Ba2SrIn2O6 in I4/mmm, No. 139 (300 K) was studied in r2SCAN meta-GGA, where its lattice thermal conductivity (a) equals 2.6 W/(m K), its lattice thermal conductivity (b) equals 2.6 W/(m K) and its lattice thermal conductivity (c) equals 1.5 W/(m K).
dilithium peroxide in Pnma, No. 62 (300 K) was studied in r2SCAN meta-GGA, where its lattice thermal conductivity equals 6.9 W/(m K), its isotopically pure lattice thermal conductivity equals 7.0 W/(m K), its lattice thermal conductivity in 100 nm grains equals 6.2 W/(m K), its lattice thermal diffusivity equals 1.8 mm²/s, its isochoric heat capacity equals 3.80 MJ/(m³ K) and its heat capacity weighted anharmonic linewidth percent of frequency equals 5.5.
vanadium(III) oxide bromide in Pmmn, No. 59 (600 K) was studied in r2SCAN+U+rVV10, where its lattice thermal conductivity equals 4.5 W/(m K), its isotopically pure lattice thermal conductivity equals 4.5 W/(m K), its lattice thermal conductivity in 100 nm grains equals 3.6 W/(m K), its lattice thermal diffusivity equals 2.1 mm²/s, its isochoric heat capacity equals 2.19 MJ/(m³ K) and its heat capacity weighted anharmonic linewidth percent of frequency equals 3.7.
aluminum orthovanadate in Cmcm, No. 63 (600 K) was studied in r2SCAN meta-GGA, where its lattice thermal conductivity equals 10 W/(m K), its isotopically pure lattice thermal conductivity equals 10 W/(m K), its lattice thermal conductivity in 100 nm grains equals 7.7 W/(m K), its lattice thermal diffusivity equals 2.9 mm²/s, its isochoric heat capacity equals 3.42 MJ/(m³ K) and its heat capacity weighted anharmonic linewidth percent of frequency equals 2.4.
Y3InS6 in Pnnm, No. 58 (300 K) was studied in r2SCAN meta-GGA, where its lattice thermal conductivity equals 1.6 W/(m K), its isotopically pure lattice thermal conductivity equals 1.6 W/(m K), its lattice thermal conductivity in 100 nm grains equals 1.4 W/(m K), its lattice thermal diffusivity equals 0.90 mm²/s, its isochoric heat capacity equals 1.78 MJ/(m³ K) and its heat capacity weighted anharmonic linewidth percent of frequency equals 2.7.
Within r2SCAN+U, LaMnO4 in P21/c, No. 14 (300 K) is found to have a lattice thermal conductivity of 2.1 W/(m K), an isotopically pure lattice thermal conductivity of 2.1 W/(m K), a lattice thermal conductivity in 100 nm grains of 1.8 W/(m K), a lattice thermal diffusivity of 0.91 mm²/s, an isochoric heat capacity of 2.32 MJ/(m³ K) and a heat capacity weighted anharmonic linewidth percent of frequency of 3.2.
Co5PtS8 in F-43m, No. 216 (300 K) was studied in r2SCAN meta-GGA (remark: metallic, and in good metals electrons carry most of the heat; the lattice part leaves out scattering by electrons, so may be too high), where its lattice thermal conductivity equals 11 W/(m K), its isotopically pure lattice thermal conductivity equals 11 W/(m K), its lattice thermal conductivity in 100 nm grains equals 5.5 W/(m K), its lattice thermal diffusivity equals 4.4 mm²/s, its isochoric heat capacity equals 2.38 MJ/(m³ K) and its heat capacity weighted anharmonic linewidth percent of frequency equals 0.66.
Within r2SCAN+U, CaNi2F6 in P-31m, No. 162 (300 K) is found to have a lattice thermal conductivity of 7.8 W/(m K), an isotopically pure lattice thermal conductivity of 7.9 W/(m K), a lattice thermal conductivity in 100 nm grains of 5.6 W/(m K), a lattice thermal diffusivity of 2.8 mm²/s, an isochoric heat capacity of 2.78 MJ/(m³ K) and a heat capacity weighted anharmonic linewidth percent of frequency of 1.7.
Within r2SCAN+rVV10, germanium monoselenide in R-3m, No. 166 (600 K) is found to have a lattice thermal conductivity of 2.8 W/(m K), an isotopically pure lattice thermal conductivity of 2.9 W/(m K), a lattice thermal conductivity in 100 nm grains of 2.2 W/(m K), a lattice thermal diffusivity of 1.6 mm²/s, an isochoric heat capacity of 1.72 MJ/(m³ K) and a heat capacity weighted anharmonic linewidth percent of frequency of 3.4.
Ca2RhNbO6 in P21/c, No. 14 (600 K) was studied in r2SCAN meta-GGA, where its lattice thermal conductivity equals 4.0 W/(m K), its isotopically pure lattice thermal conductivity equals 4.0 W/(m K), its lattice thermal conductivity in 100 nm grains equals 3.3 W/(m K), its lattice thermal diffusivity equals 1.2 mm²/s, its isochoric heat capacity equals 3.30 MJ/(m³ K) and its heat capacity weighted anharmonic linewidth percent of frequency equals 4.1.
BaY2Te4 in Cmcm, No. 63 (300 K) was studied in r2SCAN+rVV10, where its lattice thermal conductivity equals 1.3 W/(m K), its isotopically pure lattice thermal conductivity equals 1.3 W/(m K), its lattice thermal conductivity in 100 nm grains equals 1.0 W/(m K), its lattice thermal diffusivity equals 1.1 mm²/s, its isochoric heat capacity equals 1.14 MJ/(m³ K) and its heat capacity weighted anharmonic linewidth percent of frequency equals 2.2.
AgIn4AlSe8 in P-42m, No. 111 (600 K) was studied in r2SCAN+rVV10, where its lattice thermal conductivity (a) equals 0.94 W/(m K), its lattice thermal conductivity (b) equals 0.94 W/(m K) and its lattice thermal conductivity (c) equals 0.45 W/(m K).
Within r2SCAN+U, Ca4VF10 in C2/m, No. 12 (300 K) is found to have a lattice thermal conductivity of 4.0 W/(m K), an isotopically pure lattice thermal conductivity of 4.0 W/(m K), a lattice thermal conductivity in 100 nm grains of 3.5 W/(m K), a lattice thermal diffusivity of 1.4 mm²/s, an isochoric heat capacity of 2.77 MJ/(m³ K) and a heat capacity weighted anharmonic linewidth percent of frequency of 5.8.
Sr2CaMoO6 in P21/c (at 300 K) was studied in r2SCAN meta-GGA, where its lattice thermal conductivity (a) equals 2.2 W/(m K), its lattice thermal conductivity (b) equals 2.2 W/(m K) and its lattice thermal conductivity (c) equals 2.5 W/(m K).
CaMn3O(PO4)3 in P21/m, No. 11 (300 K) was studied in r2SCAN+U, where its lattice thermal conductivity (a) equals 1.3 W/(m K), its lattice thermal conductivity (b) equals 3.2 W/(m K) and its lattice thermal conductivity (c) equals 1.5 W/(m K).
Within r2SCAN+U, Ca2NbMoO6 in P21/c, No. 14 (300 K) is found to have a lattice thermal conductivity (a) of 6.0 W/(m K), a lattice thermal conductivity (b) of 5.7 W/(m K) and a lattice thermal conductivity (c) of 6.1 W/(m K).
Within r2SCAN+rVV10, MgCdSe2 in R3m (at 300 K) is found to have a lattice thermal conductivity of 7.4 W/(m K), an isotopically pure lattice thermal conductivity of 7.7 W/(m K), a lattice thermal conductivity in 100 nm grains of 4.2 W/(m K), a lattice thermal diffusivity of 5.2 mm²/s, an isochoric heat capacity of 1.43 MJ/(m³ K) and a heat capacity weighted anharmonic linewidth percent of frequency of 1.4.
K2Ge(IO3)6 in R-3, No. 148 (300 K) was studied in r2SCAN meta-GGA, where its lattice thermal conductivity equals 1.6 W/(m K), its isotopically pure lattice thermal conductivity equals 1.6 W/(m K), its lattice thermal conductivity in 100 nm grains equals 1.3 W/(m K), its lattice thermal diffusivity equals 0.75 mm²/s, its isochoric heat capacity equals 2.12 MJ/(m³ K) and its heat capacity weighted anharmonic linewidth percent of frequency equals 2.6.
Within r2SCAN meta-GGA, ordered Sn0.5Ge0.5O2 in Cmmm, No. 65 (300 K) is found to have a lattice thermal conductivity of 33 W/(m K), an isotopically pure lattice thermal conductivity of 35 W/(m K), a lattice thermal conductivity in 100 nm grains of 19 W/(m K), a lattice thermal diffusivity of 12 mm²/s, an isochoric heat capacity of 2.78 MJ/(m³ K) and a heat capacity weighted anharmonic linewidth percent of frequency of 1.1.
Within r2SCAN meta-GGA, GaAl2N3 in Cc, No. 9 (600 K) is found to have a lattice thermal conductivity of 38 W/(m K), an isotopically pure lattice thermal conductivity of 39 W/(m K), a lattice thermal conductivity in 100 nm grains of 18 W/(m K), a lattice thermal diffusivity of 11 mm²/s, an isochoric heat capacity of 3.38 MJ/(m³ K) and a heat capacity weighted anharmonic linewidth percent of frequency of 0.68.
ZnAu2O4 in I41/amd, No. 141 (600 K) was studied in r2SCAN meta-GGA, where its lattice thermal conductivity equals 4.4 W/(m K), its isotopically pure lattice thermal conductivity equals 4.4 W/(m K), its lattice thermal conductivity in 100 nm grains equals 3.7 W/(m K), its lattice thermal diffusivity equals 1.6 mm²/s, its isochoric heat capacity equals 2.72 MJ/(m³ K) and its heat capacity weighted anharmonic linewidth percent of frequency equals 4.0.
Ho2ZnS4 in Pnma (at 300 K) was studied in r2SCAN meta-GGA, where its lattice thermal conductivity equals 4.1 W/(m K), its isotopically pure lattice thermal conductivity equals 4.1 W/(m K), its lattice thermal conductivity in 100 nm grains equals 2.0 W/(m K), its lattice thermal diffusivity equals 2.5 mm²/s, its isochoric heat capacity equals 1.62 MJ/(m³ K) and its heat capacity weighted anharmonic linewidth percent of frequency equals 2.1.
Cs2Pb2O3 in I213 (at 300 K) was studied in r2SCAN+rVV10, where its lattice thermal conductivity equals 1.1 W/(m K), its isotopically pure lattice thermal conductivity equals 1.1 W/(m K), its lattice thermal conductivity in 100 nm grains equals 0.81 W/(m K), its lattice thermal diffusivity equals 0.73 mm²/s, its isochoric heat capacity equals 1.45 MJ/(m³ K) and its heat capacity weighted anharmonic linewidth percent of frequency equals 5.0.
LiSr2Be(B2O5)(BO3) in P21/c (at 300 K) was studied in r2SCAN meta-GGA, where its lattice thermal conductivity (a) equals 1.1 W/(m K) and its lattice thermal conductivity (c) equals 1.1 W/(m K).